Simulation summary

When MgAl2Si2 (#164) is calculated with r²SCAN, the plasma energy is 1.9 eV, the root mean square Fermi speed is 0.44 ×10⁶ m/s, the states of both spins at Fermi level is 0.13 per eV per atom, the electron phonon coupling lambda is 0.26, the transport electron phonon coupling is 0.24 and the phonon energy below which half of the transport coupling lies is 19 meV.
When LaIr2GeSi (#107) is calculated with PBEsol + spin-orbit coupling, the plasma energy is 3.8 eV, the root mean square Fermi speed is 0.51 ×10⁶ m/s, the states of both spins at Fermi level is 0.39 per eV per atom, the electron phonon coupling lambda is 0.30, the transport electron phonon coupling is 0.30 and the phonon energy below which half of the transport coupling lies is 14 meV.
We ran r²SCAN on BaRh3Ga2 (#191) and found that its plasma energy (a) is 3.6 eV and its plasma energy (c) is 7.5 eV.
We ran r²SCAN on HfSiSe (P4/nmm) and found that its plasma energy (a) is 4.2 eV and its plasma energy (c) is 1.3 eV.
We ran r²SCAN on Zr6ON2 (Pnnm) and found that its plasma energy (a) is 2.4 eV, its plasma energy (b) is 2.5 eV and its plasma energy (c) is 1.8 eV.
When Zr2NiSi (#11) is calculated with r²SCAN, the plasma energy is 3.3 eV, the root mean square Fermi speed is 0.31 ×10⁶ m/s, the coupling weighted logarithmic mean phonon energy is 18 meV, the coupling weighted root mean square phonon energy is 21 meV, the lambda times mean square phonon energy is 230 meV² and the phonon energy below which half of lambda lies is 18 meV.
We ran r²SCAN on Sc3NiC4 (#71) and found that its plasma energy (a) is 3.3 eV, its plasma energy (b) is 2.7 eV and its plasma energy (c) is 1.6 eV.
We ran r²SCAN on Ta4WMo (#123) and found that its plasma energy (a) is 7.4 eV and its plasma energy (c) is 5.1 eV.
When hafnium tin carbide MAX phase is calculated with PBEsol + spin-orbit coupling, the plasma energy is 4.9 eV, the root mean square Fermi speed is 0.64 ×10⁶ m/s, the states of both spins at Fermi level is 0.38 per eV per atom, the electron phonon coupling lambda is 0.34, the transport electron phonon coupling is 0.35 and the phonon energy below which half of the transport coupling lies is 16 meV.
When Nb3Ru5B2 (P4/mbm) is calculated with r²SCAN, the plasma energy (a) is 1.3 eV and the plasma energy (c) is 4.4 eV.
We ran r²SCAN on ErCuSb2 (#129) and found that its plasma energy (a) is 6.1 eV and its plasma energy (c) is 2.4 eV.
When niobium digermanide (#180) is calculated with r²SCAN, the plasma energy (a) is 3.3 eV and the plasma energy (c) is 3.7 eV.
When Ti2SnC MAX phase (P63/mmc) is calculated with PBEsol + spin-orbit coupling, the plasma energy is 4.5 eV, the root mean square Fermi speed is 0.51 ×10⁶ m/s, the states of both spins at Fermi level is 0.43 per eV per atom, the electron phonon coupling lambda is 0.24, the transport electron phonon coupling is 0.27 and the phonon energy below which half of the transport coupling lies is 30 meV.
We ran r²SCAN on Er4Ni2InGe4 (C2/m) and found that its plasma energy is 2.6 eV, its root mean square Fermi speed is 0.42 ×10⁶ m/s, its coupling weighted logarithmic mean phonon energy is 13 meV, its coupling weighted root mean square phonon energy is 16 meV, its lambda times mean square phonon energy is 66 meV² and its phonon energy below which half of lambda lies is 13 meV.
We ran r²SCAN on Hf4AlAs (#97) and found that its plasma energy (a) is 2.5 eV and its plasma energy (c) is 3.5 eV.
We ran r²SCAN on CaPtSi3 (I4mm) and found that its plasma energy (a) is 5.1 eV and its plasma energy (c) is 4.3 eV.
We ran r²SCAN on RhCu8 (I4/mmm) and found that its plasma energy (a) is 6.0 eV and its plasma energy (c) is 5.7 eV.
When CuInSn (#216) is calculated with PBEsol + spin-orbit coupling, the plasma energy is 7.6 eV, the root mean square Fermi speed is 1.15 ×10⁶ m/s, the states of both spins at Fermi level is 0.35 per eV per atom, the electron phonon coupling lambda is 0.39, the transport electron phonon coupling is 0.38 and the phonon energy below which half of the transport coupling lies is 12 meV.
When C14 zirconium dialuminide is calculated with r²SCAN, the plasma energy (a) is 1.9 eV and the plasma energy (c) is 2.5 eV.
When IST (#71) is calculated with r²SCAN, the plasma energy is 5.7 eV, the root mean square Fermi speed is 1.15 ×10⁶ m/s, the states of both spins at Fermi level is 0.28 per eV per atom, the electron phonon coupling lambda is 0.44, the transport electron phonon coupling is 0.49 and the phonon energy below which half of the transport coupling lies is 10 meV.
When NdAg2In (Fm-3m) is calculated with r²SCAN, the plasma energy is 4.5 eV, the root mean square Fermi speed is 0.71 ×10⁶ m/s, the states of both spins at Fermi level is 0.34 per eV per atom, the electron phonon coupling lambda is 0.45, the transport electron phonon coupling is 0.48 and the phonon energy below which half of the transport coupling lies is 5.6 meV.
When MgTa3Ru4 (I4/mmm) is calculated with r²SCAN, the plasma energy is 3.4 eV, the root mean square Fermi speed is 0.38 ×10⁶ m/s, the coupling weighted logarithmic mean phonon energy is 18 meV, the coupling weighted root mean square phonon energy is 19 meV, the lambda times mean square phonon energy is 160 meV² and the phonon energy below which half of lambda lies is 19 meV.
When Sc4PdPt2Zn (R-3m) is calculated with r²SCAN, the plasma energy is 4.8 eV, the root mean square Fermi speed is 0.52 ×10⁶ m/s, the coupling weighted logarithmic mean phonon energy is 8.3 meV, the coupling weighted root mean square phonon energy is 13 meV, the lambda times mean square phonon energy is 94 meV² and the phonon energy below which half of lambda lies is 6.6 meV.
We ran r²SCAN on BaPdSi3 (I4mm) and found that its plasma energy is 5.0 eV, its root mean square Fermi speed is 0.74 ×10⁶ m/s, its coupling weighted logarithmic mean phonon energy is 19 meV, its coupling weighted root mean square phonon energy is 24 meV, its lambda times mean square phonon energy is 330 meV² and its phonon energy below which half of lambda lies is 20 meV.
When PrPt3B (P4mm) is calculated with r²SCAN, the plasma energy (a) is 3.7 eV and the plasma energy (c) is 3.8 eV.
When Ti3CuO (Cmcm) is calculated with r²SCAN, the plasma energy (a) is 4.0 eV, the plasma energy (b) is 1.8 eV and the plasma energy (c) is 2.2 eV.
When ZrIn2 (#141) is calculated with r²SCAN, the plasma energy is 3.5 eV, the root mean square Fermi speed is 0.59 ×10⁶ m/s, the coupling weighted logarithmic mean phonon energy is 14 meV, the coupling weighted root mean square phonon energy is 16 meV, the lambda times mean square phonon energy is 59 meV² and the phonon energy below which half of lambda lies is 14 meV.
We ran r²SCAN on ScNi2In (#225) and found that its plasma energy is 5.4 eV, its root mean square Fermi speed is 0.53 ×10⁶ m/s, its coupling weighted logarithmic mean phonon energy is 13 meV, its coupling weighted root mean square phonon energy is 16 meV, its lambda times mean square phonon energy is 83 meV² and its phonon energy below which half of lambda lies is 14 meV.
We ran r²SCAN on Ti4N5 (#87) and found that its plasma energy is 3.6 eV, its root mean square Fermi speed is 0.47 ×10⁶ m/s, its states of both spins at Fermi level is 0.22 per eV per atom, its electron phonon coupling lambda is 1.01, its transport electron phonon coupling is 1.06 and its phonon energy below which half of the transport coupling lies is 18 meV.
We ran PBEsol + spin-orbit coupling on IrIn2 (#70) and found that its plasma energy (a) is 4.3 eV, its plasma energy (b) is 3.5 eV and its plasma energy (c) is 3.4 eV.
When RhPtZn2 (#225) is calculated with PBEsol + spin-orbit coupling, the plasma energy is 5.8 eV, the root mean square Fermi speed is 0.74 ×10⁶ m/s, the states of both spins at Fermi level is 0.31 per eV per atom, the electron phonon coupling lambda is 0.10, the transport electron phonon coupling is 0.11 and the phonon energy below which half of the transport coupling lies is 14 meV.
We ran r²SCAN on Sc8As4S3 (#12) and found that its plasma energy is 2.9 eV, its root mean square Fermi speed is 0.37 ×10⁶ m/s, its states of both spins at Fermi level is 0.49 per eV per atom, its electron phonon coupling lambda is 0.31, its transport electron phonon coupling is 0.36 and its phonon energy below which half of the transport coupling lies is 23 meV.